Simulation summary

Crystal	Space group	Case	Method	Result
La3Pd3Bi4	I-43d	-	r²SCAN+rVV10	reflectivity at 450 nm 45 %; reflectivity at 550 nm 44 %; reflectivity at 633 nm 43 %; reflectivity at 650 nm 43 %
ZnSb2Te	R3m	-	r²SCAN+rVV10	elastic constant C11 76.1 GPa; elastic constant C12 30.4 GPa; elastic constant C13 18.8 GPa; elastic constant C33 43.8 GPa; elastic constant C44 16.5 GPa; elastic constant C14 3.1 GPa
Mg4MnTa3N8	R-3m	-	r2SCAN meta-GGA	reflectivity at 450 nm 22 %; reflectivity at 550 nm 23 %; reflectivity at 633 nm 19 %; reflectivity at 650 nm 17 %
MnC4H4O4·4H2O	P-1	-	r²SCAN+U+rVV10	cV(298 K) 1.14 J/g·K
ScTi2VRu8Ge3As	P4/mmm	-	r2SCAN meta-GGA	density 9.68 g cm⁻³; decomposition energy (negative if stable) 56 meV per atom; E_coh per atom 5.82 eV/atom; DOS(EF) 0.05 per eV per atom
SnGe6	R-3	-	r²SCAN+rVV10	cell volume per atom 24.1 Å^3/atom
Ba2YFeO5	P21/c	at a temperature of 300 K	r²SCAN+U	median free path ℓ of the phonons that carry heat 45 nm; thermal-conductivity-weighted median phonon group velocity 2.5 km/s; median relaxation time of heat-carrying phonons 14 ps
Hf2TcRu	Fm-3m	-	r2SCAN meta-GGA	DOS(EF) 0.54 per eV per atom
Ag3SbI2F6	C2/m	-	r2SCAN meta-GGA	electron DOS effective mass 0.42 m0; conduction-band effective DOS at 300 K 6.8e+18 cm⁻³; splitting between the lowest and second-lowest conduction bands 1.96 eV; effective mass (holes) 1.1 m0; m*_DOS,h 1.6 m0; Nv at 300 K 5e+19 cm⁻³
RhIn5	Pmma	-	r2SCAN meta-GGA	elastic constant C11 116 GPa; elastic constant C12 46.0 GPa; elastic constant C13 54.9 GPa; elastic constant C22 82.1 GPa; elastic constant C23 62.2 GPa; elastic constant C33 96.0 GPa
BaAg4Ge2	Cmmm	-	r2SCAN meta-GGA	interband part of Im ε(ω) at a photon energy of 3 eV 8.7; interband part of Im ε(ω) at a photon energy of 5 eV 5.3
KCuU2V2O12	Pc	-	DD-r²SCANH with spin-orbit coupling	calculated band gap 2.79 eV